Calculated properties

crystal, symmetry, functional, result
CeNi5, P6/mmm, r2SCAN meta-GGA, unit-cell volume (6 atoms) 80.34 Å³; volume per atom 13.39 Å³
Ni2Pd7, Fmmm, DFT (PBEsol), unit cell volume 495.0 Å³; number of formula units Z 4
YZn2Ga2, P4/nmm, DFT (PBEsol), conventional cell volume (10 atoms) 175.6 Å³
Y3Ni2AuIn3, P-62m, PET-OMat-S (machine-learned potential), volume of the conventional unit cell (Z = 1) 192.9 Å³